| formula | space group | functional | frequency of the lowest Γ-point optical mode (negative values denote imaginary frequencies) [cm⁻¹] |
|---|---|---|---|
| PdTeO4 | C2/c | r2SCAN | 105.6 |